DFT results

Q: What does r²SCAN give for ErRh3Zn2 [P-3m1] (remark: 4f moments left out)?
A: The net moment per formula unit is 0.00 μB.

Q: What does r²SCAN give for Tl2Co2B2O7 [P-31c]?
A: The net moment per formula unit is 0.00 μB.

Q: What does r²SCAN give for Zn5Ga12O2N14 [Pm]?
A: The net moment per formula unit is 0.00 μB.

Q: What does r²SCAN give for Ag2CdGeTe2S2 [C2]?
A: The net moment per formula unit is 0.00 μB.

Task: estimate the HISS result for tau-MnAl [P4/mmm] (remark: other calculations of this phase find no net moment).
Answer: net moment per formula unit 4.10 μB

Q: What does r²SCAN give for Hf4MnOs2Ir [P4/mmm]?
A: The net moment per formula unit is 0.00 μB.

Task: estimate the PBEsol result for FeCo3Ga2 [P4/mmm].
Answer: net moment per formula unit 5.18 μB

Task: estimate the r²SCAN result for cobalt(IV) oxide [R-3m] (remark: the magnetic order is undecided).
Answer: net moment per formula unit 0.00 μB